Within DFT (r2SCAN), BaBe₃O₄ in #146 is found to have a cell volume V (hexagonal axes) of 262.6 Å³ and a number of atoms in the cell of 24. Within r²SCAN+U, MgMn₂MoO₆ in #33 is found to have a cell volume V (40 atoms) of 463.6 Å³ and a volume per atom of 11.59 Å³. RbCoSbF₆ in #143 was studied in r²SCAN+U, where its cell volume V equals 154.0 Å³, its number of atoms in the cell equals 9 and its volume per atom equals 17.11 Å³. Cd₄SSe₂Te in #121 was studied in DFT (r2SCAN), where its cell volume V (16 atoms) equals 470.1 Å³ and its volume per atom equals 29.38 Å³. Pd₂CuZn in #65 was studied in vdW-DF3-opt1, where its cell volume V equals 107.2 Å³ and its number of atoms in the cell equals 8. TlCuF₃ in #140 was studied in DFT (r2SCAN), where its cell volume V (Z = 4) equals 287.8 Å³ and its volume per atom equals 14.39 Å³. Within MACE-MPA-0 (machine-learned potential), Y2ZnSe4 in Fd-3m is found to have a cell volume V of 1549 Å³ and a number of formula units Z of 8. Within DFT-PBEsol, monoclinic Ga₂S₃ is found to have a cell volume V (Z = 4) of 431.3 Å³ and a volume per atom of 21.56 Å³. ZrSiO4 in I-4m2 was studied in DFT-PBE, where its cell volume V (Z = 2) equals 140.3 Å³. Within DFT-PBE, LiNiN in P-6m2 is found to have a cell volume V (3 atoms) of 39.09 Å³. Within r²SCAN+rVV10, La₄AsSeS₂ in #10 is found to have a cell volume V (Z = 1) of 215.8 Å³. Pb₂HfSnS₆ in #25 was studied in DFT-PBE, where its cell volume V equals 274.8 Å³ and its number of formula units Z equals 1. MnTiNbAu in #99 was studied in DFT (r2SCAN), where its cell volume V equals 66.10 Å³ and its number of atoms in the cell equals 4. Within SevenNet-l3i5 (machine-learned potential), Sn₅ZnSe₅Te in #25 is found to have a cell volume V (Z = 1) of 338.9 Å³. Na3TlLa4Se8 in R-3m was studied in r²SCAN+rVV10, where its cell volume V (hexagonal axes, 48 atoms) equals 1405 Å³ and its volume per atom equals 29.28 Å³. PtTh₄Te₄ in #12 was studied in DFT (r2SCAN), where its cell volume V (18 atoms) equals 615.4 Å³.